PET-MAD-S 1.6 (machine-learned potential) gives TiMo2Pt (Ama2, #40) a unit cell volume of 248.5 Å³, a number of atoms in the cell of 16 and a volume per atom of 15.53 Å³.